We ran r2SCAN+D3(BJ) on COTe (#160) (external pressure of 1 GPa) and found that its V/N is 24.4 Å³/atom.
We ran r2SCAN on K2TeO3 (P-3) and found that its mean Bader basin volume V_Bader of K is 20.0 Å3, its mean Bader basin volume V_Bader of Te is 23.4 Å3 and its mean Bader basin volume V_Bader of O is 19.2 Å3.
We ran r2SCAN on tetragonal barium tungstate and found that its E_ST(h⁺) is 0.60 eV and its self-trapped hole level depth is 2.39 eV.
We ran r2SCAN on ScRuRhGa (F-43m) and found that its unscreened Drude plasma frequency ħω_p is 5.06 eV, its ħω of the lowest plasmon is 14.23 eV, its solar absorptivity of the opaque material is 47 %, its daylight transmission at 10 nm thickness is 31 % and its average interband contribution to Im(ε) in the 800–2500 nm range is 20.
We ran LDA on a P-on-O substitution (site 2 of 4) in β-strontium aluminate (#173) (1 out of 24) and found that its net spin magnetization integrated over the cell is 1 Bohr magnetons and its largest on-site spin moment is 0.317 Bohr magnetons.
When thiospinel CoNi₂S₄ is calculated with r2SCAN, the formation energy per atom is -0.49 eV atom⁻¹.
When CaCu₂O₄ (#88) is calculated with r2SCAN+SOC (remark: The undoped crystal's own electrons and holes change the coefficient by 10 μV/K or more up to 10¹⁸ per cm³ at 600 K and up to 10¹⁹ at 900 K, and the second set's often at heavier doping and lower temperature too. Those values, of which some even have their sign reversed, hang on the gap, and on giving electrons and holes the same relaxation time. r2SCAN usually makes a gap too narrow; The holes are so heavy that they may hop rather than move in bands, which the calculation assumes), the Seebeck coefficient at zero doping and T = 600 K is -452 μV K⁻¹ and the Seebeck coefficient at zero doping and T = 900 K is -335 μV K⁻¹.
When a Tb-on-Zn substitution in SeTeZn₂ (#115) is calculated with r2SCAN+rVV10 with HSE06 band edges (remark: further charges may be stable; 4f levels left out), the trap level E_t − E_v (+1/-1) is 1.94 eV and the trap depth E_c − E_t (+1/-1) is 0.04 eV.